| Compound | Space group | Functional | Unit cell volume (14 atoms) [Å³] |
|---|---|---|---|
| Al4Rh2Ir | Cmmm | OFR2 | 204.7 |